Calculated properties

| crystal | space group | method | result |
|---|---|---|---|
| hexagonal V4InGaC2 | P-6m2, #187 | DFT (r2SCAN) | unit cell volume 100.1 Å³; number of atoms in the cell 8 |
| rhombohedral Hf5C2Ge2Sn | R3m, #160 | DFT (PBEsol) | volume of the unit cell (hexagonal axes, 30 atoms) 595.7 Å³ |
| rhombohedral Al3B2N3As2 | R3m, #160 | DFT (PBEsol) | cell volume (hexagonal axes) 367.8 Å³; number of formula units Z 3; volume per atom 12.26 Å³ |
| monoclinic LiS8 | C2, #5 | DFT (PBEsol) | unit cell volume (18 atoms) 368.8 Å³ |
| Ni2InSn3 | P42/mcm | DFT (r2SCAN) | unit-cell volume (12 atoms) 237.6 Å³; volume per atom 19.80 Å³ |
| tetragonal ordered Cd0.5Zn0.5Au | P4/mmm, #123 | MACE-MPA-0 (machine-learned potential) | unit cell volume 71.53 Å³; number of atoms in the cell 4; volume per atom 17.88 Å³ |
| orthorhombic Mg2PtO4 | Cmmm, #65 | SevenNet-l3i5 (machine-learned potential) | unit-cell volume 160.2 Å³; number of formula units Z 2 |
| Co2Cu | P-3m1 | EAM (force field) | unit cell volume (12 atoms) 136.5 Å³ |
| monoclinic GdSbAt6 | C2, #5 | r²SCAN+rVV10 | cell volume V 722.7 Å³; number of formula units Z 2 |
| monoclinic AlBiO2 | C2/m, #12 | MACE-MPA-0 (machine-learned potential) | unit cell volume (Z = 2) 112.6 Å³ |
| YNiC2 | Amm2 | vdW-DF2 | cell volume (Z = 2) 104.5 Å³ |
| HfWO5 | Pm | DFT (PBEsol) | unit-cell volume (14 atoms) 178.9 Å³ |
| Ni3Ag3GaBi | Pmm2 | PET-OMat-S (machine-learned potential) | volume of the conventional unit cell 136.4 Å³; number of formula units Z 1 |
| monoclinic HfTaSi8C10 | Cm, #8 | GFN1-xTB (tight binding) | unit cell volume (40 atoms) 480.5 Å³ |
| SrAu3Pb | P4/nmm | SevenNet-0 (machine-learned potential) | unit cell volume 259.8 Å³; number of formula units Z 2 |
| cubic TaTcRuSi | F-43m, #216 | DFT (r2SCAN) | cell volume (16 atoms) 227.4 Å³; volume per atom 14.21 Å³ |
| tetragonal Li2O (lithia) | P42/mnm, #136 | rigid-ion Morse (force field) | volume of the unit cell 59.81 Å³; number of atoms in the cell 6 |
| FeNiSe2 | Pnnm | MACE-MPA-0 (machine-learned potential) | unit cell volume (Z = 2) 124.7 Å³; volume per atom 15.58 Å³ |
| PbZrO3 | Amm2 | DFT (PBE) | cell volume 149.0 Å³; number of formula units Z 2 |
| Cu3Au-type PdCu3 | - | B3LYP | volume of the conventional unit cell 53.88 Å³; number of formula units Z 1 |
| CuAgSb | P4/nmm | PET-OMat-S (machine-learned potential) | volume of the conventional unit cell 113.0 Å³; number of atoms in the cell 6 |
| monoclinic C2Si3 | C2/m, #12 | PET-OMat-S (machine-learned potential) | unit cell volume (Z = 4) 246.0 Å³ |
| orthorhombic RbLiFe2O4 | Pma2, #28 | DFT (r2SCAN) | conventional cell volume 238.7 Å³; number of formula units Z 2 |
| trigonal Pb3Au2Zn2P4 | P-3m1, #164 | DFT (PBEsol) | volume of the unit cell (11 atoms) 232.4 Å³ |
| HfSeH2 | R-3m | HSE06+D3 | unit cell volume (hexagonal axes) 303.4 Å³; number of formula units Z 6 |
| tetragonal RbNaSe | P4/nmm, #129 | hybrid DFT (HSE06) | volume of the conventional unit cell (6 atoms) 187.6 Å³ |
| MgInBi | F-43m | DFT (r2SCAN) | unit cell volume (Z = 4) 351.4 Å³ |
| tetragonal NaGaSiO4 | I-4, #82 | MACE-MPA-0 (machine-learned potential) | unit cell volume 199.0 Å³; number of atoms in the cell 14 |
| WMoS8 | Pc | r²SCAN+D4 | unit cell volume (40 atoms) 935.6 Å³ |
| CH | P-3m1 | DFT (r2SCAN) | cell volume V (Z = 2) 27.12 Å³ |
| rhombohedral Li4TaNb3O12 | R3, #146 | DFT (r2SCAN) | conventional cell volume (hexagonal axes) 633.6 Å³; number of formula units Z 3; volume per atom 10.56 Å³ |
| rhombohedral CsCuF6 | R-3m, #166 | DFT (r2SCAN) | volume of the unit cell (hexagonal axes) 411.6 Å³; number of atoms in the cell 24 |